{"formula": "monoclinic Sr4Ca4Co7FeO24", "sg": "No. 8", "xc": "r2SCAN+U", "hull distance [meV atom⁻¹]": 98, "ρ_calc [g/cm3]": 5.13}
{"formula": "ZnInAlS4", "sg": "I-4", "xc": "DFT-r2SCAN", "In NQCC (absolute value) [MHz]": 28.0, "frequency of the uppermost In NQR line [MHz]": 4.66, "electric field gradient Vzz at Al [×10²¹ V/m²]": 0.164, "aluminum electric field gradient (EFG) asymmetry parameter": 0.00, "Al NQCC (absolute value) [MHz]": 0.581, "frequency of the uppermost Al NQR line [MHz]": 0.174}
{"formula": "chalcopyrite copper gallium telluride", "sg": "No. 122", "experiment": "band gap 1.24 eV (chalcopyrite, direct)", "xc": "DFT-r2SCAN", "theoretical bandgap [eV]": 0.72}
{"formula": "wolframite-type magnesium tungsten oxide", "case": "vacancy on the O sublattice (VO), at (x, y, z) = (0.28, 0.39, 0.06), Wyckoff 4g", "xc": "DFT-HSE06", "remark": "further charges may be stable", "transition level ε(2+/1+) measured from the VBM [eV]": 3.14, "transition level ε(2+/1+) measured down from the CBM [eV]": 1.71, "transition level ε(1+/0) measured from the VBM [eV]": 3.60, "transition level ε(1+/0) measured down from the CBM [eV]": 1.25}
{"formula": "Cs3Ca2F7", "sg": "I4/mmm", "xc": "DFT-r2SCAN", "bulk elastic modulus [GPa]": 43}
{"formula": "FeSb4", "sg": "C2/m", "case": "no spin", "xc": "DFT-r2SCAN", "bulk elastic modulus [GPa]": 78}
{"formula": "tetragonal SrIr4B4", "sg": "No. 86", "xc": "DFT-r2SCAN", "bulk elastic modulus [GPa]": 229}
{"formula": "tetragonal Sr2MnNbO6", "sg": "No. 139", "xc": "r2SCAN+U", "energy offset ΔE to the next same-spin valence band [eV]": 1.70}
{"formula": "Rb2Te2Se3", "sg": "C2/m", "xc": "r2SCAN+rVV10", "ε1 at 633 nm": 2.6, "imaginary part of the relative permittivity at 633 nm": 6.2}
{"formula": "NaCoNi2O6", "sg": "C2/m", "xc": "TASK", "me* [m_0]": 3.20}
{"formula": "monoclinic V3MoS8", "sg": "No. 8", "xc": "DFT-HSE06", "theoretical bandgap [eV]": 0.00}
{"formula": "CuAl5Se8", "sg": "C2", "xc": "DFT-r2SCAN", "electronic band gap at the r2SCAN level without SOC [eV]": 1.60}